Simulation summary

Within r2SCAN+U, barium manganese tantalate (Ba₃MnTa₂O₉) (P3̄m1) is found to have a unit cell volume (15 atoms) of 210.9 Å³.